Computed values

1. RuAsSe (space group P21/c): r2SCAN ρ_calc 7.99 g/cm^3, energy above the lowest-energy combination of other phases 59 meV atom⁻¹, atomization energy per atom 4.38 eV atom⁻¹; vs measured: density 8.11 g/cm³ (arsenopyrite type, 298 K, X-ray density)